alpha-tungsten carbide, +1% biaxial strain in the (0001) plane | DFT-PBE | lowest optical phonon at the zone centre (negative if imaginary) 563.1 cm⁻¹
AlGa2InO6 (R3, #146) | DFT-PBE | lowest optical phonon at the zone centre (negative if imaginary) 140.5 cm⁻¹